DFT results

According to r2SCAN meta-GGA, Ca2TiSn2O8 (space group C2/m, monoclinic) has an E_form of -2.65 eV per atom. At the HSE06 hybrid DFT level, Cr2NiZn (space group P4/mmm) (remark: doubtful: it includes the strain energy of another functional's geometry) shows an E_form of 0.12 eV per atom. At the r2SCAN meta-GGA level, YCuSn (space group Pnma, orthorhombic) shows an E_form of -0.64 eV per atom. At the r2SCAN meta-GGA level, NaCuHfS3 (space group P21/m, monoclinic) shows an E_form of -1.40 eV per atom. According to BLYP, CsB3O5 (space group P212121, orthorhombic) has an E_form of -2.52 eV per atom. According to rev-vdW-DF2, WSi4As2P4 (space group P-6m2, hexagonal) has an E_form of -0.16 eV per atom. At the r2SCAN meta-GGA level, C4H4N8 (space group P21/c) shows an E_form of 0.15 eV per atom. At the r2SCAN meta-GGA level, YPdCu4 (space group P-6m2, hexagonal) shows an E_form of -0.32 eV per atom. According to r²SCAN+rVV10, CuIn4 (space group Im-3m, cubic) has an E_form of 0.04 eV per atom. According to r²SCAN+rVV10, ZrTaTe4 (space group C2/m, monoclinic) has an E_form of -0.70 eV per atom. At the HSE06 hybrid DFT level, KLiPb2S3 (space group Cm, monoclinic) shows an E_form of -0.86 eV per atom. According to GGA-PBEsol, Ti2WAl2 (space group P4/mbm, tetragonal) has an E_form of -0.15 eV per atom. At the r2SCAN meta-GGA level, LiCu3S2 (space group Ibam, orthorhombic) shows an E_form of -0.49 eV per atom. According to rVV10, KAu2P2 (space group I4/mmm, tetragonal) has an E_form of -0.17 eV per atom. At the r2SCAN meta-GGA level, Sr3Tl2Sn (space group Cmmm) shows an E_form of -0.58 eV per atom. According to HSE06 hybrid DFT, Sc2NiIn8 (space group P4/mmm, tetragonal) has an E_form of -0.33 eV per atom. At the r²SCAN+U level, Sr3Fe2MoO9 (space group C2/m) shows an E_form of -2.52 eV per atom. At the r²SCAN0 level, Sr16Zr7TeO32 (space group P1, triclinic) shows an E_form of -3.26 eV per atom. At the r2SCAN meta-GGA level, Ag2CaSiS4 (space group Pmn21) shows an E_form of -0.95 eV per atom. At the r²SCAN+U level, Y2Mn2O5 (space group Pnnm, orthorhombic) shows an E_form of -3.04 eV per atom. At the r2SCAN meta-GGA level, Li2AmSiO4 (space group I-42m, tetragonal) shows an E_form of -2.76 eV per atom. According to r2SCAN meta-GGA, Ti2RuIr (space group P4/mmm, tetragonal) has an E_form of -0.87 eV per atom. At the r2SCAN meta-GGA level, Sc3Fe2Ge7 (space group Cmmm) shows an E_form of -0.33 eV per atom. According to PET-OMat-S (machine-learned potential), PtCuGaAl (space group F-43m, cubic) has an E_form of -0.45 eV per atom. At the r2SCAN meta-GGA level, HfTiSi2O8 (space group I-4m2, tetragonal) shows an E_form of -3.23 eV per atom. At the r2SCAN meta-GGA level, Y8NiZn2 (space group C2/m) shows an E_form of -0.16 eV per atom. According to r2SCAN meta-GGA, Cu7Ge (space group Fm-3m, cubic) has an E_form of 0.01 eV per atom. At the RPA@r²SCAN level, CsKH2 (space group R3m) shows an E_form of -0.25 eV per atom. At the MACE-MPA-0+D3(BJ) (machine-learned potential) level, MgSnN2O8 (space group C2/m) shows an E_form of -0.91 eV per atom. At the LAK level, Ba6SnSiO2 (space group P4/mmm, tetragonal) (remark: doubtful: it includes the strain energy of another functional's geometry) shows an E_form of -1.43 eV per atom. According to r²SCAN+rVV10, CdSiP2 (space group I-42d) has an E_form of -0.28 eV per atom. Measurements on CdSiP2 (I-42d) find a formation enthalpy of -108.8 kJ/mol, or -0.2819 eV/atom. At the r²SCAN+rVV10 level, CuC6N2H16Br4 (space group P-1, triclinic) shows an E_form of -0.30 eV per atom.